Task: estimate the DFT-r2SCAN result for LaN3Ta (space group Cm).
Answer: volume of the conventional unit cell (Z = 4) 272.4 Å³ and volume per atom 13.62 Å³

Q: What does DFT-r2SCAN give for Be2CuScTe4 (space group I-42m)?
A: The volume of the conventional unit cell is 422.8 Å³ and the number of formula units Z is 2.

Q: What does DFT-PBEsol give for CuO3Os (space group R-3)?
A: The volume of the conventional unit cell (hexagonal axes, Z = 6) is 309.3 Å³.

Q: What does DFT-PBEsol give for RuO2 (space group Pa-3)?
A: The volume of the conventional unit cell is 111.9 Å³ and the number of formula units Z is 4.